Computed values

r²SCAN gives Rb₃Na₂AgF₉ in C2/m, monoclinic a main component V_zz of the EFG tensor at Na of -0.17 ×10²¹ V/m², an asymmetry parameter of the electric field gradient at Na of 0.02, an absolute value of eQV_zz/h at the sodium nucleus of 0.434 MHz, a highest ν_NQR(Na) of 0.217 MHz, a main component V_zz of the EFG tensor at Ag of -13.2 ×10²¹ V/m² and an asymmetry parameter of the electric field gradient at Ag of 0.01. r²SCAN gives Nb₄C₃S in P6₃/mmc, hexagonal a main component V_zz of the EFG tensor at S of 4.48 ×10²¹ V/m², an asymmetry parameter of the electric field gradient at S of 0.00, an absolute value of eQV_zz/h at the sulfur nucleus of 7.52 MHz and a highest ν_NQR(S) of 3.76 MHz. r2SCAN+rVV10 gives C₁₇H₁₃NO₃ in P-1, triclinic a main component V_zz of the EFG tensor at N of -7.50 ×10²¹ V/m², an asymmetry parameter of the electric field gradient at N of 0.15, an absolute value of eQV_zz/h at the nitrogen nucleus of 3.71 MHz and a highest ν_NQR(N) of 2.92 MHz. r²SCAN predicts that LaRh₂As₂ in P4/nmm, tetragonal has a main component V_zz of the EFG tensor at La of -0.16 ×10²¹ V/m², an asymmetry parameter of the electric field gradient at La of 0.00, an absolute value of eQV_zz/h at the lanthanum nucleus of 0.810 MHz and a highest ν_NQR(La) of 0.173 MHz. r²SCAN gives TiNbMoPd in P4mm, tetragonal a main component V_zz of the EFG tensor at Pd of -6.94 ×10²¹ V/m², an asymmetry parameter of the electric field gradient at Pd of 0.00, an absolute value of eQV_zz/h at the palladium nucleus of 111 MHz and a highest ν_NQR(Pd) of 33.2 MHz. r²SCAN gives Sr₄PdZn in C2/c, monoclinic a main component V_zz of the EFG tensor at Pd of 3.74 ×10²¹ V/m², an asymmetry parameter of the electric field gradient at Pd of 0.24, an absolute value of eQV_zz/h at the palladium nucleus of 59.7 MHz, a highest ν_NQR(Pd) of 17.7 MHz, a main component V_zz of the EFG tensor at Zn of 1.34 ×10²¹ V/m² and an asymmetry parameter of the electric field gradient at Zn of 0.02. r²SCAN gives Sc4Rh2Zn in R-3m a main component V_zz of the EFG tensor at Rh of 1.82 ×10²¹ V/m², an asymmetry parameter of the electric field gradient at Rh of 0.00, a main component V_zz of the EFG tensor at Zn of -0.34 ×10²¹ V/m², an asymmetry parameter of the electric field gradient at Zn of 0.00, an absolute value of eQV_zz/h at the zinc nucleus of 0.993 MHz and a highest ν_NQR(Zn) of 0.298 MHz. r²SCAN predicts that Mg₄In₂Ga₅ in P2/m, monoclinic has a main component V_zz of the EFG tensor at In of 7.88 ×10²¹ V/m², an asymmetry parameter of the electric field gradient at In of 0.22, an absolute value of eQV_zz/h at the indium nucleus of 147 MHz and a highest ν_NQR(In) of 24.4 MHz. r²SCAN predicts that AuIn₆Ge₂ in P-62m, hexagonal has a main component V_zz of the EFG tensor at Ge of 1.37 ×10²¹ V/m², an asymmetry parameter of the electric field gradient at Ge of 0.00, an absolute value of eQV_zz/h at the germanium nucleus of 6.47 MHz and a highest ν_NQR(Ge) of 1.08 MHz. r2SCAN+rVV10 predicts that C₆H₆OS₄ in Cc, monoclinic has a main component V_zz of the EFG tensor at O of -12.2 ×10²¹ V/m², an asymmetry parameter of the electric field gradient at O of 0.31, an absolute value of eQV_zz/h at the oxygen nucleus of 7.57 MHz and a highest ν_NQR(O) of 2.23 MHz. r²SCAN predicts that Ti₂C in P-3m1, trigonal has a main component V_zz of the EFG tensor at Ti of 1.21 ×10²¹ V/m², an asymmetry parameter of the electric field gradient at Ti of 0.00, an absolute value of eQV_zz/h at the titanium nucleus of 7.24 MHz, a highest ν_NQR(Ti) of 1.55 MHz, a main component V_zz of the EFG tensor at C of 0.22 ×10²¹ V/m² and an asymmetry parameter of the electric field gradient at C of 0.00. r²SCAN predicts that Hf₂NbAg in P4/mmm, tetragonal has a main component V_zz of the EFG tensor at Hf of 8.57 ×10²¹ V/m², an asymmetry parameter of the electric field gradient at Hf of 0.00, an absolute value of eQV_zz/h at the hafnium nucleus of 699 MHz, a highest ν_NQR(Hf) of 150 MHz, a main component V_zz of the EFG tensor at Nb of 10.7 ×10²¹ V/m² and an asymmetry parameter of the electric field gradient at Nb of 0.00. r²SCAN gives CsK2Yb(PO4)2 in P-3m1 a main component V_zz of the EFG tensor at Cs of -0.32 ×10²¹ V/m², an asymmetry parameter of the electric field gradient at Cs of 0.00, an absolute value of eQV_zz/h at the cesium nucleus of 0.027 MHz, a highest ν_NQR(Cs) of 0.006 MHz, a main component V_zz of the EFG tensor at K of 0.041 ×10²¹ V/m² and an asymmetry parameter of the electric field gradient at K of 0.00. r²SCAN predicts that SrNiCu in P-6m2, hexagonal has a main component V_zz of the EFG tensor at Sr of -5.45 ×10²¹ V/m², an asymmetry parameter of the electric field gradient at Sr of 0.00, an absolute value of eQV_zz/h at the strontium nucleus of 40.2 MHz, a highest ν_NQR(Sr) of 6.70 MHz, a main component V_zz of the EFG tensor at Ni of 0.49 ×10²¹ V/m² and an asymmetry parameter of the electric field gradient at Ni of 0.00. r²SCAN predicts that Nb₄MnPt₅ in P4/mmm, tetragonal has a main component V_zz of the EFG tensor at Mn of -0.33 ×10²¹ V/m², an asymmetry parameter of the electric field gradient at Mn of 0.00, an absolute value of eQV_zz/h at the manganese nucleus of 2.65 MHz and a highest ν_NQR(Mn) of 0.796 MHz. r²SCAN predicts that Sr₂CuAu₄Zn₃ in P-4m2, tetragonal has a main component V_zz of the EFG tensor at Cu of 1.89 ×10²¹ V/m², an asymmetry parameter of the electric field gradient at Cu of 0.00, an absolute value of eQV_zz/h at the copper nucleus of 10.1 MHz and a highest ν_NQR(Cu) of 5.03 MHz. r²SCAN gives Ti₃ZnN in P6₃/mmc, hexagonal a main component V_zz of the EFG tensor at Ti of -5.10 ×10²¹ V/m², an asymmetry parameter of the electric field gradient at Ti of 0.69, an absolute value of eQV_zz/h at the titanium nucleus of 30.5 MHz, a highest ν_NQR(Ti) of 6.20 MHz, a main component V_zz of the EFG tensor at Zn of 0.00 ×10²¹ V/m² and a main component V_zz of the EFG tensor at N of -1.66 ×10²¹ V/m². r²SCAN predicts that YNi₅Sn₂ in Immm, orthorhombic has a main component V_zz of the EFG tensor at Y of 8.76 ×10²¹ V/m², an asymmetry parameter of the electric field gradient at Y of 0.25, a main component V_zz of the EFG tensor at Sn of -11.2 ×10²¹ V/m² and an asymmetry parameter of the electric field gradient at Sn of 0.59. r²SCAN predicts that Ba₃Te₂O₉ in R-3c, rhombohedral has a main component V_zz of the EFG tensor at Ba of 3.78 ×10²¹ V/m², an asymmetry parameter of the electric field gradient at Ba of 0.62, an absolute value of eQV_zz/h at the barium nucleus of 21.6 MHz, a highest ν_NQR(Ba) of 11.4 MHz, a main component V_zz of the EFG tensor at Te of 11.3 ×10²¹ V/m² and an asymmetry parameter of the electric field gradient at Te of 0.00. r²SCAN predicts that CaMgIrGe₂ in I-4m2, tetragonal has a main component V_zz of the EFG tensor at Ca of -0.55 ×10²¹ V/m², an asymmetry parameter of the electric field gradient at Ca of 0.00, an absolute value of eQV_zz/h at the calcium nucleus of 0.542 MHz, a highest ν_NQR(Ca) of 0.116 MHz, a main component V_zz of the EFG tensor at Mg of 0.68 ×10²¹ V/m² and an asymmetry parameter of the electric field gradient at Mg of 0.00. r²SCAN gives Sc₂Ir₅AlB₂ in P4/mbm, tetragonal a main component V_zz of the EFG tensor at Sc of -1.16 ×10²¹ V/m², an asymmetry parameter of the electric field gradient at Sc of 0.71, an absolute value of eQV_zz/h at the scandium nucleus of 6.19 MHz, a highest ν_NQR(Sc) of 1.26 MHz, a main component V_zz of the EFG tensor at Al of 1.27 ×10²¹ V/m² and an asymmetry parameter of the electric field gradient at Al of 0.00. r2SCAN+rVV10 gives NaBNH₅ in Pbca, orthorhombic a main component V_zz of the EFG tensor at Na of -1.13 ×10²¹ V/m², an asymmetry parameter of the electric field gradient at Na of 0.52, an absolute value of eQV_zz/h at the sodium nucleus of 2.84 MHz, a highest ν_NQR(Na) of 1.48 MHz, a main component V_zz of the EFG tensor at B of -0.175 ×10²¹ V/m² and an asymmetry parameter of the electric field gradient at B of 0.90. r²SCAN gives Na2TiV2Se6 in P-1 a main component V_zz of the EFG tensor at Ti of 2.82 ×10²¹ V/m², an asymmetry parameter of the electric field gradient at Ti of 0.38, an absolute value of eQV_zz/h at the titanium nucleus of 16.8 MHz and a highest ν_NQR(Ti) of 3.55 MHz. r²SCAN predicts that ZrNi₃Zn₉ in C2/m, monoclinic has a main component V_zz of the EFG tensor at Zr of 4.78 ×10²¹ V/m², an asymmetry parameter of the electric field gradient at Zr of 0.65, an absolute value of eQV_zz/h at the zirconium nucleus of 20.4 MHz and a highest ν_NQR(Zr) of 5.71 MHz. r²SCAN predicts that Zr2Cu2Ga in Immm has a main component V_zz of the EFG tensor at Zr of -1.03 ×10²¹ V/m², an asymmetry parameter of the electric field gradient at Zr of 0.55, an absolute value of eQV_zz/h at the zirconium nucleus of 4.40 MHz, a highest ν_NQR(Zr) of 1.25 MHz, a main component V_zz of the EFG tensor at Cu of 2.17 ×10²¹ V/m² and an asymmetry parameter of the electric field gradient at Cu of 0.40. r²SCAN predicts that BaSrCuGeSi₂ in Fmmm, orthorhombic has a main component V_zz of the EFG tensor at Ba of 6.08 ×10²¹ V/m², an asymmetry parameter of the electric field gradient at Ba of 0.64, an absolute value of eQV_zz/h at the barium nucleus of 34.7 MHz, a highest ν_NQR(Ba) of 18.5 MHz, a main component V_zz of the EFG tensor at Sr of -1.48 ×10²¹ V/m² and an asymmetry parameter of the electric field gradient at Sr of 0.19. r²SCAN predicts that La₂CuZn₅ in Cmcm, orthorhombic has a main component V_zz of the EFG tensor at Cu of 6.54 ×10²¹ V/m², an asymmetry parameter of the electric field gradient at Cu of 0.27, an absolute value of eQV_zz/h at the copper nucleus of 34.8 MHz and a highest ν_NQR(Cu) of 17.6 MHz. r²SCAN gives Sc₆SiAs₂S₃ in C2/m, monoclinic a main component V_zz of the EFG tensor at Si of 0.39 ×10²¹ V/m², an asymmetry parameter of the electric field gradient at Si of 0.81, a main component V_zz of the EFG tensor at As of 0.43 ×10²¹ V/m², an asymmetry parameter of the electric field gradient at As of 0.52, an absolute value of eQV_zz/h at the arsenic nucleus of 3.22 MHz and a highest ν_NQR(As) of 1.68 MHz. r²SCAN gives Zr₄InGaC₂ in P-6m2, hexagonal a main component V_zz of the EFG tensor at In of -26.8 ×10²¹ V/m², an asymmetry parameter of the electric field gradient at In of 0.00, an absolute value of eQV_zz/h at the indium nucleus of 500 MHz, a highest ν_NQR(In) of 83.3 MHz, a main component V_zz of the EFG tensor at Ga of -17.6 ×10²¹ V/m² and an asymmetry parameter of the electric field gradient at Ga of 0.00. r2SCAN+rVV10 predicts that KBi(C₂O₄)₂·5H₂O in Fdd2, orthorhombic has a main component V_zz of the EFG tensor at K of 2.27 ×10²¹ V/m², an asymmetry parameter of the electric field gradient at K of 0.56, an absolute value of eQV_zz/h at the potassium nucleus of 3.31 MHz, a highest ν_NQR(K) of 1.74 MHz, a main component V_zz of the EFG tensor at Bi of 8.68 ×10²¹ V/m² and an asymmetry parameter of the electric field gradient at Bi of 0.50. r²SCAN predicts that Ba2Sr6IrPt in Fm-3m has a main component V_zz of the EFG tensor at Ba of 0.00 ×10²¹ V/m², a main component V_zz of the EFG tensor at Sr of -9.19 ×10²¹ V/m², an asymmetry parameter of the electric field gradient at Sr of 0.00, an absolute value of eQV_zz/h at the strontium nucleus of 67.8 MHz, a highest ν_NQR(Sr) of 11.3 MHz and a main component V_zz of the EFG tensor at Ir of 0.00 ×10²¹ V/m². r²SCAN predicts that Pd₈PtAl₂ in C2/m, monoclinic has a main component V_zz of the EFG tensor at Al of 0.95 ×10²¹ V/m², an asymmetry parameter of the electric field gradient at Al of 0.80, an absolute value of eQV_zz/h at the aluminum nucleus of 3.38 MHz and a highest ν_NQR(Al) of 0.924 MHz.